Simulation summary

| compound | space group | theory | intraband plasma frequency Ω_p [eV] | root-mean-square Fermi velocity [×10⁶ m/s] | Allen–Dynes logarithmically averaged phonon energy [meV] | Allen–Dynes root-mean-square phonon frequency ω_2 [meV] | λ⟨(ħω)²⟩ [meV²] | phonon energy ħω where cumulative λ(ω) reaches λ/2 [meV] |
|---|---|---|---|---|---|---|---|---|
| Y2CuGa3 | P3m1 | r2SCAN | 2.5 | 0.50 | 15 | 17 | 54 | 15 |